Computed values

C12H12B2N4 (P21/c) by r2SCAN+rVV10 => energy separation between the two highest valence bands 0.00 eV